DFT results

At the r²SCAN + spin-orbit coupling level, chalcopyrite LiGaTe₂ [I4̄2d] shows a Seebeck coefficient S_a of the undoped material at 900 K of 98 uV/K and an intrinsic Seebeck coefficient along the c axis at 900 K of 350 uV/K.
At the HSE06 + spin-orbit coupling level, Ga2AlAsTe3 [Cm] shows a Seebeck coefficient along the most conductive principal axis at 600 K without doping of 146 uV/K, a Seebeck coefficient along the most conductive principal axis at 900 K without doping of 90 uV/K, a Seebeck coefficient α without doping (second most conductive axis, T = 600 K) of -580 uV/K, a Seebeck coefficient α without doping (second most conductive axis, T = 900 K) of -461 uV/K, an intrinsic Seebeck coefficient along the least conductive principal axis at 600 K of -710 uV/K and an intrinsic Seebeck coefficient along the least conductive principal axis at 900 K of -520 uV/K.
At the HSE06 + spin-orbit coupling level, Tl2SiSe3 [P-1] shows a Seebeck coefficient along the most conductive principal axis at 900 K without doping of 186 uV/K, a Seebeck coefficient α without doping (second most conductive axis, T = 900 K) of -20 uV/K and an intrinsic Seebeck coefficient along the least conductive principal axis at 900 K of -806 uV/K.
According to r²SCAN + spin-orbit coupling, SbSeS₅ [P1] has an intrinsic Seebeck coefficient at 900 K of -654 uV/K.
At the r²SCAN + spin-orbit coupling level, Mg3Hf2ZrN6 [C2/m] shows an intrinsic Seebeck coefficient at 900 K of -426 uV/K.
According to r²SCAN + spin-orbit coupling, Sr₂Zn₂O₂TeSe [P3m1] has an intrinsic Seebeck coefficient at 600 K of -245 uV/K and an intrinsic Seebeck coefficient at 900 K of -207 uV/K.
At the r²SCAN + spin-orbit coupling level, Ag₂CdO₄ [I4₁/amd] (remark: The undoped crystal's own electrons and holes change the coefficient by 10 μV/K or more up to 10¹⁸ per cm³ at 600 K and up to 10²⁰ at 900 K, and the second set's often at heavier doping and lower temperature too. Those values, of which some even have their sign reversed, hang on the gap, and on giving electrons and holes the same relaxation time. r2SCAN usually makes a gap too narrow. HSE06 gives these bands a gap of 1.99 eV) shows a Seebeck coefficient S_a of the undoped material at 600 K of -517 uV/K, a Seebeck coefficient S_a of the undoped material at 900 K of -385 uV/K, an intrinsic Seebeck coefficient along the c axis at 600 K of 707 uV/K and an intrinsic Seebeck coefficient along the c axis at 900 K of 571 uV/K.
At the r²SCAN + spin-orbit coupling level, AlSiP₃ [Pnma] (remark: The undoped crystal's own electrons and holes change the coefficient by 10 μV/K or more up to 10¹⁸ per cm³ at 600 K and up to 10¹⁹ at 900 K, and the second set's often at heavier doping and lower temperature too. Those values hang on the gap, and on giving electrons and holes the same relaxation time. r2SCAN usually makes a gap too narrow. HSE06 gives these bands a gap of 0.87 eV) shows a Seebeck coefficient S_a of the undoped material at 300 K of -153 uV/K, a Seebeck coefficient S_a of the undoped material at 600 K of -95 uV/K, a Seebeck coefficient S_a of the undoped material at 900 K of -77 uV/K, a thermopower S (undoped, b direction, 300 K) of -854 uV/K, a thermopower S (undoped, b direction, 600 K) of -532 uV/K and a thermopower S (undoped, b direction, 900 K) of -414 uV/K.
At the r²SCAN + spin-orbit coupling level, Sr₅Sn₂P₆ [Pbam] (remark: The undoped crystal's own electrons and holes change the coefficient by 10 μV/K or more up to 10¹⁸ per cm³ at 600 K and up to 10¹⁹ at 900 K, and the second set's often at heavier doping and lower temperature too. Those values hang on the gap, and on giving electrons and holes the same relaxation time. r2SCAN usually makes a gap too narrow. HSE06 gives these bands a gap of 1.02 eV) shows a Seebeck coefficient S_a of the undoped material at 600 K of -445 uV/K, a Seebeck coefficient S_a of the undoped material at 900 K of -235 uV/K, a thermopower S (undoped, b direction, 600 K) of -382 uV/K, a thermopower S (undoped, b direction, 900 K) of -211 uV/K, an intrinsic Seebeck coefficient along the c axis at 600 K of -122 uV/K and an intrinsic Seebeck coefficient along the c axis at 900 K of -161 uV/K.
According to HSE06 + spin-orbit coupling, RbAu₃Se₂ [P3̄m1] has a Seebeck coefficient S_a of the undoped material at 900 K of -66 uV/K and an intrinsic Seebeck coefficient along the c axis at 900 K of -202 uV/K.
According to HSE06 + spin-orbit coupling, InGaO2 [R-3m] has a Seebeck coefficient S_a of the undoped material at 300 K of 157 uV/K, a Seebeck coefficient S_a of the undoped material at 600 K of 106 uV/K, a Seebeck coefficient S_a of the undoped material at 900 K of 77 uV/K, an intrinsic Seebeck coefficient along the c axis at 300 K of -308 uV/K, an intrinsic Seebeck coefficient along the c axis at 600 K of -293 uV/K and an intrinsic Seebeck coefficient along the c axis at 900 K of -284 uV/K.
At the r²SCAN + spin-orbit coupling level, Ba₄AsPO [Cmcm] (remark: The undoped crystal's own electrons and holes change the coefficient by 10 μV/K or more up to 10¹⁸ per cm³ at 900 K, and the second set's often at heavier doping and lower temperature too. Those values hang on the gap, and on giving electrons and holes the same relaxation time. r2SCAN usually makes a gap too narrow. HSE06 gives these bands a gap of 1.19 eV) shows an intrinsic Seebeck coefficient at 600 K of -354 uV/K and an intrinsic Seebeck coefficient at 900 K of -305 uV/K.
At the HSE06 + spin-orbit coupling level, NbP [I4₁md] shows a Seebeck coefficient S_a of the undoped material at 300 K of -20 uV/K, a Seebeck coefficient S_a of the undoped material at 600 K of -11 uV/K, a Seebeck coefficient S_a of the undoped material at 900 K of -8 uV/K, an intrinsic Seebeck coefficient along the c axis at 300 K of -13 uV/K, an intrinsic Seebeck coefficient along the c axis at 600 K of -8 uV/K and an intrinsic Seebeck coefficient along the c axis at 900 K of -16 uV/K.
According to r²SCAN + spin-orbit coupling, Sr₂Ag₂ZrS₅ [C2/m] (remark: The undoped crystal's own electrons and holes change the coefficient by 10 μV/K or more up to 10¹⁸ per cm³ at 600 K and up to 10¹⁹ at 900 K, and the second set's often at heavier doping and lower temperature too. Those values, of which some even have their sign reversed, hang on the gap, and on giving electrons and holes the same relaxation time. r2SCAN usually makes a gap too narrow. HSE06 gives these bands a gap of 1.16 eV) has a Seebeck coefficient along the most conductive principal axis at 300 K without doping of -234 uV/K, a Seebeck coefficient along the most conductive principal axis at 600 K without doping of -212 uV/K, a Seebeck coefficient along the most conductive principal axis at 900 K without doping of -217 uV/K, a Seebeck coefficient α without doping (second most conductive axis, T = 300 K) of 306 uV/K, a Seebeck coefficient α without doping (second most conductive axis, T = 600 K) of 246 uV/K and a Seebeck coefficient α without doping (second most conductive axis, T = 900 K) of 182 uV/K.
At the HSE06 + spin-orbit coupling level, Y₂ScN₃ [P3̄m1] shows a Seebeck coefficient S_a of the undoped material at 600 K of -328 uV/K, a Seebeck coefficient S_a of the undoped material at 900 K of -220 uV/K, an intrinsic Seebeck coefficient along the c axis at 600 K of -347 uV/K and an intrinsic Seebeck coefficient along the c axis at 900 K of -244 uV/K.
According to r²SCAN + spin-orbit coupling, BaYCuTe₃ [Cmcm] (remark: The undoped crystal's own electrons and holes change the coefficient by 10 μV/K or more up to 10¹⁸ per cm³ at 600 K and up to 10¹⁹ at 900 K, and the second set's often at heavier doping and lower temperature too. Those values hang on the gap, and on giving electrons and holes the same relaxation time. r2SCAN usually makes a gap too narrow. HSE06 gives these bands a gap of 0.90 eV) has an intrinsic Seebeck coefficient at 300 K of 88 uV/K and an intrinsic Seebeck coefficient at 900 K of -24 uV/K.
At the r²SCAN + spin-orbit coupling level, AgAsSeO₆ [P312] (remark: The undoped crystal's own electrons and holes change the coefficient by 10 μV/K or more up to 10¹⁸ per cm³ at 600 K and up to 10¹⁹ at 900 K, and the second set's often at heavier doping and lower temperature too. Those values, of which some even have their sign reversed, hang on the gap, and on giving electrons and holes the same relaxation time. r2SCAN usually makes a gap too narrow. HSE06 gives these bands a gap of 1.97 eV) shows a Seebeck coefficient S_a of the undoped material at 600 K of -420 uV/K, a Seebeck coefficient S_a of the undoped material at 900 K of -290 uV/K, an intrinsic Seebeck coefficient along the c axis at 600 K of -142 uV/K and an intrinsic Seebeck coefficient along the c axis at 900 K of -88 uV/K.
According to r²SCAN + spin-orbit coupling, Cu₂HgSiSe₂S₂ [C2] (remark: The undoped crystal's own electrons and holes change the coefficient by 10 μV/K or more up to 10¹⁸ per cm³ at 600 K and up to 10¹⁹ at 900 K, and the second set's often at heavier doping and lower temperature too. Those values, of which some even have their sign reversed, hang on the gap, and on giving electrons and holes the same relaxation time. r2SCAN usually makes a gap too narrow. HSE06 gives these bands a gap of 1.19 eV) has a Seebeck coefficient along the most conductive principal axis at 300 K without doping of -330 uV/K, a Seebeck coefficient along the most conductive principal axis at 600 K without doping of -212 uV/K, a Seebeck coefficient along the most conductive principal axis at 900 K without doping of -184 uV/K, a Seebeck coefficient α without doping (second most conductive axis, T = 300 K) of -537 uV/K, a Seebeck coefficient α without doping (second most conductive axis, T = 600 K) of -252 uV/K and a Seebeck coefficient α without doping (second most conductive axis, T = 900 K) of -176 uV/K.
At the r²SCAN + spin-orbit coupling level, CuBe₂GaTe₄ [I4̄2m] (remark: The undoped crystal's own electrons and holes change the coefficient by 10 μV/K or more up to 10¹⁸ per cm³ at 900 K, and the second set's often at heavier doping and lower temperature too. Those values hang on the gap, and on giving electrons and holes the same relaxation time. r2SCAN usually makes a gap too narrow. HSE06 gives these bands a gap of 1.37 eV) shows an intrinsic Seebeck coefficient at 600 K of -44 uV/K and an intrinsic Seebeck coefficient at 900 K of -16 uV/K.
At the HSE06 + spin-orbit coupling level, cubic spinel AgIn₅S₈ [F4̄3m] shows an intrinsic Seebeck coefficient at 600 K of -604 uV/K and an intrinsic Seebeck coefficient at 900 K of -396 uV/K.
At the r²SCAN + spin-orbit coupling level, chalcopyrite-type ZnSiP₂ shows a Seebeck coefficient S_a of the undoped material at 900 K of -194 uV/K and an intrinsic Seebeck coefficient along the c axis at 900 K of -63 uV/K.
At the r²SCAN + spin-orbit coupling level, MgCdSn2As4 [I-4] (remark: The undoped crystal's own electrons and holes change the coefficient by 10 μV/K or more up to 10¹⁸ per cm³ at 600 K and up to 10¹⁹ at 900 K, and the second set's often at heavier doping and lower temperature too. Those values, of which some even have their sign reversed, hang on the gap, and on giving electrons and holes the same relaxation time. r2SCAN usually makes a gap too narrow. HSE06 gives these bands a gap of 0.80 eV) shows a Seebeck coefficient S_a of the undoped material at 300 K of -672 uV/K, a Seebeck coefficient S_a of the undoped material at 600 K of -323 uV/K, a Seebeck coefficient S_a of the undoped material at 900 K of -206 uV/K, an intrinsic Seebeck coefficient along the c axis at 300 K of -630 uV/K, an intrinsic Seebeck coefficient along the c axis at 600 K of -312 uV/K and an intrinsic Seebeck coefficient along the c axis at 900 K of -195 uV/K.
According to r²SCAN + spin-orbit coupling, Ba₂BiInO₆ [Fm3̄m] (remark: The undoped crystal's own electrons and holes change the coefficient by 10 μV/K or more up to 10¹⁹ per cm³ at 300 K, up to 10²⁰ at 600 K and up to 10²¹ at 900 K, and the second set's often at heavier doping and lower temperature too. Those values, of which some even have their sign reversed, hang on the gap, and on giving electrons and holes the same relaxation time. r2SCAN usually makes a gap too narrow. HSE06 gives these bands a gap of 0.89 eV) has an intrinsic Seebeck coefficient at 300 K of -129 uV/K, an intrinsic Seebeck coefficient at 600 K of -82 uV/K and an intrinsic Seebeck coefficient at 900 K of -73 uV/K.
At the r²SCAN + spin-orbit coupling level, BaCaSn [Pnma] (remark: The undoped crystal's own electrons and holes change the coefficient by 10 μV/K or more up to 10¹⁹ per cm³ at 600 K and up to 10²⁰ at 900 K, and the second set's often at heavier doping and lower temperature too. Those values, of which some even have their sign reversed, hang on the gap, and on giving electrons and holes the same relaxation time. r2SCAN usually makes a gap too narrow. HSE06 gives these bands a gap of 0.57 eV) shows an intrinsic Seebeck coefficient along the c axis at 300 K of -809 uV/K, an intrinsic Seebeck coefficient along the c axis at 600 K of -446 uV/K and an intrinsic Seebeck coefficient along the c axis at 900 K of -327 uV/K.